Compound	Symmetry	Functional	Result
zinc-blende InN	-	r²SCAN	unit cell volume (8 atoms) 125.0 Å³
SnSi₃	C2/m	PBEsol	unit cell volume 371.3 Å³; number of formula units Z 4